{"compound": "ordered Hf₀.₅Zr₀.₅O₂", "space_group": "Pc, #7", "system": "Va_O–Va_O pair, atomically ordered alloy", "method": "DFT-HSE06", "E_bind (positive if bound) for (Va_O-Va_O)⁴⁺ formed from Va_O²⁺ + Va_O²⁺ [eV]": -0.10, "E_bind (positive if bound) for (Va_O-Va_O)²⁺ formed from Va_O⁺ + Va_O⁺ [eV]": 0.03, "E_bind (positive if bound) for (Va_O-Va_O)⁺ formed from Va_O⁰ + Va_O⁺ [eV]": 0.06, "E_bind (positive if bound) for (Va_O-Va_O)⁰ formed from Va_O⁰ + Va_O⁰ [eV]": 0.01, "E_bind (positive if bound) for (Va_O-Va_O)²⁻ formed from Va_O⁻ + Va_O⁻ [eV]": 0.32, "E_bind (positive if bound) for (Va_O-Va_O)⁴⁻ formed from Va_O²⁻ + Va_O²⁻ [eV]": 0.32}
{"compound": "Na2Np2O7", "space_group": "C2/m", "method": "r2SCAN+U", "absolute local spin moment on Np including SOC [μB]": 0.78}
{"compound": "Fe₅GeB₂", "space_group": "I4/mcm, #140", "method": "DFT-r2SCAN", "D(EF) [per eV per atom]": 0.47}
{"compound": "Ti₈C₅O₃", "space_group": "R3̄m, #166", "method": "DFT-r2SCAN", "average net Bader charge per Ti atom [e]": 1.77, "average net Bader charge per C atom [e]": -1.97, "average net Bader charge per O atom [e]": -1.45}
{"compound": "Ca₃Sr₂Sb₄", "space_group": "P2₁/c, #14", "method": "r2SCAN+rVV10", "average QTAIM atomic volume of Sr [Å³]": 21.3, "average QTAIM atomic volume of Ca [Å³]": 15.4, "average QTAIM atomic volume of Sb [Å³]": 49.3}
{"compound": "Au3Ag2In2", "space_group": "C2/m", "system": "(100) surface, 9.2 Å film", "method": "DFT-PBEsol", "mean NN distance [Å]": 2.734, "z_max − z_min of the slab's atomic positions [Å]": 7.486, "closest atom–atom distance [Å]": 2.686}
{"compound": "AuMg₄Ba", "space_group": "Pmma, #51", "method": "DFT-r2SCAN", "spectral width of the indefinite-permittivity range [eV]": 0.00, "avg. Im ε_inter for λ from 800 to 2500 nm": 36}
{"compound": "ZrSe", "space_group": "P63/mmc", "method": "DFT-r2SCAN", "average net Bader charge per Zr atom [e]": 1.44, "average net Bader charge per Se atom [e]": -1.44}
{"compound": "Pt0.75Ni0.25Ge", "space_group": "Pnma", "system": "random alloy", "method": "DFT-r2SCAN", "mixing energy per atom (ΔE_mix) [meV/atom]": 4.1, "symmetric Margules parameter W [eV per shared site]": 0.044, "mass density [g cm⁻³]": 12.36, "(V − V_Vegard)/V_Vegard [%]": 0.6}
{"compound": "Ti₃SbN", "space_group": "Cmcm, #63", "method": "DFT-r2SCAN", "shear modulus of elasticity [GPa]": 62.4, "Young modulus [GPa]": 165, "Poisson ratio (ν)": 0.32, "mass density [g cm⁻³]": 6.25, "bulk modulus (K) [GPa]": 148, "universal elastic anisotropy (AU)": 1.1}
{"compound": "PuNa₂GeS₄", "space_group": "P2/m, #10", "method": "DFT-r2SCAN", "distance to the convex hull [meV/atom]": 101, "cohesive energy (E_coh) [eV atom⁻¹]": 3.93, "mass density [g cm⁻³]": 4.58, "spin-orbit-corrected formation energy per atom [eV atom⁻¹]": -1.301}
{"compound": "KNa2InCl6", "space_group": "R3", "method": "r2SCAN+rVV10 shifted to the HSE06 gap", "long-wavelength refractive index": 1.65, "clamped-ion dielectric permittivity ε(∞)": 2.73, "real refractive index (589 nm)": 1.68, "birefringence in the long-wavelength limit": 0.000, "birefringence at 589 nm": 0.000, "Abbe number Vd": 40}
{"compound": "MnTiF6", "space_group": "Fm-3m", "method": "DFT-HSE06", "softest optical mode frequency at q = 0 (negative if unstable) [cm^-1]": 14.49}
{"compound": "Ir₁₂Rh₃Mn", "space_group": "P4/mmm, #123", "method": "DFT-r2SCAN", "magnetic moment per atom [μB/atom]": 0.00}
{"compound": "Ag₃SO₄F", "space_group": "P4̄3m, #215", "method": "DFT-PBEsol", "softest optical mode frequency at q = 0 (negative if unstable) [cm^-1]": 30.25, "average electronic part of the relative permittivity": 3.960, "orientationally averaged refractive index in the long-wavelength limit": 1.990, "ne − no": 0.000}
{"compound": "SnBa₂Te₃", "space_group": "Pnma, #62", "method": "r2SCAN+rVV10", "E_form [eV atom⁻¹]": -1.38}